Computed values

At the r2SCAN+U level, monoclinic PdFeSr2O6 (space group C2/m, monoclinic) shows a unit cell volume (Z = 2) of 241.0 Å³.

According to r2SCAN, rhombohedral Y2C3N6 (space group R-3c, rhombohedral) has a unit cell volume (hexagonal axes, Z = 6) of 1071 Å³ and a volume per atom of 16.22 Å³.

At the r2SCAN level, In4P3As (space group Amm2) shows a unit cell volume (16 atoms) of 422.7 Å³ and a volume per atom of 26.42 Å³.

At the r2SCAN level, monoclinic Ni6FeV2 (space group C2/m, monoclinic) shows a unit cell volume (Z = 2) of 198.9 Å³ and a volume per atom of 11.05 Å³.

According to r2SCAN, HfTiNiSi2 (space group I-4m2) has a unit cell volume (Z = 2) of 152.2 Å³ and a volume per atom of 15.22 Å³.

According to r2SCAN+rVV10, Hf(TeO3)2 (space group P21/c) has a unit cell volume of 322.4 Å³ and a number of formula units Z of 2.

At the PET-OMATPES (a learned potential that was trained on r2SCAN), at its own relaxed structure and not DFT's level, cubic Al3U (space group Pm-3m, cubic) shows a unit cell volume of 78.40 Å³, a number of formula units Z of 1 and a volume per atom of 19.60 Å³.

At the PET-OMat-S (machine-learned potential) level, tetragonal WK2Br5Cl (space group I4mm, tetragonal) shows a unit cell volume (18 atoms) of 591.0 Å³ and a volume per atom of 32.83 Å³.

At the r2SCAN level, cubic InPtThLi (space group F-43m, cubic) shows a unit cell volume (16 atoms) of 330.4 Å³.

At the PBE+D3(BJ) level, monoclinic Sn2Pb2S3Se3 (space group C2/m, monoclinic) shows a unit cell volume (20 atoms) of 498.2 Å³.

At the r2SCAN+rVV10 level, NaCuO (space group P4/mmm) shows a unit cell volume (3 atoms) of 40.98 Å³ and a volume per atom of 13.66 Å³.

According to r2SCAN, tetragonal GaNi2Si (space group P4/mmm, tetragonal) has a unit cell volume (4 atoms) of 45.64 Å³.

According to LDA, W2Si3 (space group I4/mmm) has a unit cell volume (10 atoms) of 134.9 Å³ and a volume per atom of 13.49 Å³.

According to PBE, Zr4Cr3Mn5 (space group P63/mmc) has a unit cell volume (24 atoms) of 353.8 Å³.

According to MS-PBEl, B2 CoGa (space group Pm-3m) has a unit cell volume (2 atoms) of 23.11 Å³.

At the PBE level, monoclinic Al6MoTi (space group C2/m, monoclinic) shows a unit cell volume of 247.4 Å³ and a number of atoms in the cell of 16.

At the r2SCAN+U level, Ni5Cr2O8 (space group Immm) shows a unit cell volume of 288.0 Å³ and a number of formula units Z of 2.

According to LAK, tetragonal SnKRbCl6 (space group I-4, tetragonal) has a unit cell volume of 501.2 Å³, a number of atoms in the cell of 18 and a volume per atom of 27.84 Å³.

At the PBEsol level, NiRh3Ag2Cu6 (space group I4mm) shows a unit cell volume (Z = 2) of 306.8 Å³.

According to r2SCAN+rVV10, orthorhombic CrAlO4F (space group Pnma, orthorhombic) has a unit cell volume (Z = 4) of 332.6 Å³.

At the r2SCAN level, HfTi2AlC2 (space group P63/mmc) shows a unit cell volume (12 atoms) of 163.3 Å³ and a volume per atom of 13.61 Å³.

At the PET-OMat-S+D3(BJ) (machine-learned potential) level, In2GaSe2S (space group Cm) shows a unit cell volume of 643.7 Å³, a number of formula units Z of 4 and a volume per atom of 26.82 Å³.

At the r2SCAN+rVV10 level, trigonal Hf4Lu2BaS12 (space group P-3, trigonal) shows a unit cell volume (19 atoms) of 483.7 Å³ and a volume per atom of 25.46 Å³.

At the r2SCAN level, orthorhombic Cu2TlKCl4 (space group I222, orthorhombic) shows a unit cell volume (Z = 2) of 423.8 Å³.

At the TM level, triclinic SrAs2Se3S (space group P1, triclinic) shows a unit cell volume of 191.6 Å³, a number of atoms in the cell of 7 and a volume per atom of 27.37 Å³.

At the SevenNet-0 (machine-learned potential) level, cubic NiNaF3 (space group Pm-3m, cubic) shows a unit cell volume of 63.86 Å³ and a number of formula units Z of 1.

According to r2SCAN+rVV10, rhombohedral SnGa2HgCl8 (space group R-3m, rhombohedral) has a unit cell volume (hexagonal axes) of 1018 Å³, a number of formula units Z of 3 and a volume per atom of 28.27 Å³.

According to HISS, tetragonal Pd3WTi4 (space group P4/mmm, tetragonal) has a unit cell volume (8 atoms) of 125.0 Å³.

According to r2SCAN, rhombohedral Bi2Sn8HgIr7Rh2 (space group R-3m, rhombohedral) has a unit cell volume (hexagonal axes) of 2494 Å³, a number of formula units Z of 6 and a volume per atom of 20.78 Å³.

At the r2SCAN level, orthorhombic GaBa2PSe2 (space group Pnma, orthorhombic) shows a unit cell volume (Z = 4) of 703.4 Å³ and a volume per atom of 29.31 Å³.

At the rev-vdW-DF2 level, PbSnO2S (space group P4/mmm) shows a unit cell volume (5 atoms) of 86.15 Å³.

According to PET-OMat-S (machine-learned potential), triclinic HgCu2SiS2TeSe (space group P1, triclinic) has a unit cell volume (Z = 1) of 180.7 Å³.